{"compound": "Ni8AlB2", "space_group": "C2/m", "method": "r²SCAN", "mean Bader atomic volume of nickel [Å^3]": 11.2, "mean Bader atomic volume of aluminum [Å^3]": 5.5, "mean Bader atomic volume of boron [Å^3]": 7.1}
{"compound": "Rb2Na4P6O18·6H2O", "space_group": "P-1", "method": "r²SCAN", "mean Bader atomic volume of rubidium [Å^3]": 27.6, "mean Bader atomic volume of sodium [Å^3]": 8.7, "mean Bader atomic volume of hydrogen [Å^3]": 1.9, "mean Bader atomic volume of phosphorus [Å^3]": 3.0, "mean Bader atomic volume of oxygen [Å^3]": 17.9}
{"compound": "La2NiPt3Ge4", "space_group": "P-4m2", "method": "r²SCAN", "mean Bader atomic volume of lanthanum [Å^3]": 20.9, "mean Bader atomic volume of nickel [Å^3]": 15.0, "mean Bader atomic volume of platinum [Å^3]": 23.0, "mean Bader atomic volume of germanium [Å^3]": 16.0}
{"compound": "ScMgCu4In2", "space_group": "#123", "method": "r²SCAN", "mean Bader atomic volume of scandium [Å^3]": 10.9, "mean Bader atomic volume of magnesium [Å^3]": 5.8, "mean Bader atomic volume of copper [Å^3]": 17.4, "mean Bader atomic volume of indium [Å^3]": 20.6}
{"compound": "MnAu5Zn6", "space_group": "Immm", "method": "r²SCAN", "mean Bader atomic volume of manganese [Å^3]": 12.4, "mean Bader atomic volume of gold [Å^3]": 20.2, "mean Bader atomic volume of zinc [Å^3]": 12.1}
{"compound": "Sr3BiP", "space_group": "Pnma", "method": "r2SCAN+rVV10", "mean Bader atomic volume of strontium [Å^3]": 23.2, "mean Bader atomic volume of bismuth [Å^3]": 69.9, "mean Bader atomic volume of phosphorus [Å^3]": 44.6}
{"compound": "VNiGa", "space_group": "#107", "method": "r²SCAN", "mean Bader atomic volume of vanadium [Å^3]": 11.0, "mean Bader atomic volume of nickel [Å^3]": 13.0, "mean Bader atomic volume of gallium [Å^3]": 13.8}
{"compound": "CaB2Se6", "space_group": "#64", "method": "r2SCAN+rVV10", "mean Bader atomic volume of calcium [Å^3]": 15.5, "mean Bader atomic volume of boron [Å^3]": 6.3, "mean Bader atomic volume of selenium [Å^3]": 30.5}
{"compound": "InSn4Te5", "space_group": "#71", "method": "r2SCAN+rVV10", "mean Bader atomic volume of indium [Å^3]": 24.0, "mean Bader atomic volume of tin [Å^3]": 25.6, "mean Bader atomic volume of tellurium [Å^3]": 37.3}
{"compound": "Fe2RhPd3", "space_group": "Cmmm", "method": "r²SCAN", "mean Bader atomic volume of iron [Å^3]": 10.8, "mean Bader atomic volume of rhodium [Å^3]": 15.5, "mean Bader atomic volume of palladium [Å^3]": 15.8}
{"compound": "SrZn2GaSn", "space_group": "#107", "method": "r²SCAN", "mean Bader atomic volume of strontium [Å^3]": 19.7, "mean Bader atomic volume of zinc [Å^3]": 18.8, "mean Bader atomic volume of gallium [Å^3]": 22.4, "mean Bader atomic volume of tin [Å^3]": 31.1}
{"compound": "ZrAs2Te", "space_group": "#6", "method": "r2SCAN+rVV10", "mean Bader atomic volume of zirconium [Å^3]": 15.0, "mean Bader atomic volume of arsenic [Å^3]": 23.9, "mean Bader atomic volume of tellurium [Å^3]": 38.4}
{"compound": "Hf2Co", "space_group": "#12", "method": "r²SCAN", "mean Bader atomic volume of hafnium [Å^3]": 17.6, "mean Bader atomic volume of cobalt [Å^3]": 18.8}
{"compound": "MgZn7Se8", "space_group": "F-43m", "method": "r²SCAN", "mean Bader atomic volume of magnesium [Å^3]": 6.5, "mean Bader atomic volume of zinc [Å^3]": 14.8, "mean Bader atomic volume of selenium [Å^3]": 32.6}
{"compound": "C2H8NO2P", "space_group": "#14", "method": "r2SCAN+rVV10", "mean Bader atomic volume of carbon [Å^3]": 11.6, "mean Bader atomic volume of hydrogen [Å^3]": 4.7, "mean Bader atomic volume of phosphorus [Å^3]": 4.1, "mean Bader atomic volume of oxygen [Å^3]": 17.9, "mean Bader atomic volume of nitrogen [Å^3]": 14.1}
{"compound": "La3SbSe6", "space_group": "#36", "method": "r2SCAN+rVV10", "mean Bader atomic volume of lanthanum [Å^3]": 22.3, "mean Bader atomic volume of antimony [Å^3]": 26.6, "mean Bader atomic volume of selenium [Å^3]": 34.8}
{"compound": "Y3Ni2Ag", "space_group": "#123", "method": "r²SCAN", "mean Bader atomic volume of yttrium [Å^3]": 16.2, "mean Bader atomic volume of nickel [Å^3]": 23.7, "mean Bader atomic volume of silver [Å^3]": 28.0}
{"compound": "Rb2U3O8(IO3)4", "space_group": "#2", "method": "r²SCAN", "mean Bader atomic volume of rubidium [Å^3]": 25.7, "mean Bader atomic volume of uranium [Å^3]": 14.5, "mean Bader atomic volume of iodine [Å^3]": 17.6, "mean Bader atomic volume of oxygen [Å^3]": 16.1}
{"compound": "Ni3Pt2Cu2", "space_group": "#12", "method": "r²SCAN", "mean Bader atomic volume of nickel [Å^3]": 10.5, "mean Bader atomic volume of platinum [Å^3]": 16.7, "mean Bader atomic volume of copper [Å^3]": 10.7}
{"compound": "LiTlSeO4", "space_group": "P63", "method": "r²SCAN", "mean Bader atomic volume of lithium [Å^3]": 3.1, "mean Bader atomic volume of thallium [Å^3]": 30.3, "mean Bader atomic volume of selenium [Å^3]": 8.3, "mean Bader atomic volume of oxygen [Å^3]": 17.4}
{"compound": "Hf6IrAl2", "space_group": "#189", "method": "r²SCAN", "mean Bader atomic volume of hafnium [Å^3]": 17.9, "mean Bader atomic volume of iridium [Å^3]": 26.6, "mean Bader atomic volume of aluminum [Å^3]": 23.2}
{"compound": "Ba(BF4)2", "space_group": "#166", "method": "r²SCAN", "mean Bader atomic volume of barium [Å^3]": 23.2, "mean Bader atomic volume of boron [Å^3]": 1.0, "mean Bader atomic volume of fluorine [Å^3]": 14.1}
{"compound": "Ba2Zn4SnSi3", "space_group": "#99", "method": "r²SCAN", "mean Bader atomic volume of barium [Å^3]": 25.3, "mean Bader atomic volume of zinc [Å^3]": 17.2, "mean Bader atomic volume of tin [Å^3]": 28.5, "mean Bader atomic volume of silicon [Å^3]": 23.3}
{"compound": "Cs2RbPa2O7", "space_group": "#139", "method": "r²SCAN", "mean Bader atomic volume of cesium [Å^3]": 34.3, "mean Bader atomic volume of rubidium [Å^3]": 22.8, "mean Bader atomic volume of protactinium [Å^3]": 15.5, "mean Bader atomic volume of oxygen [Å^3]": 15.7}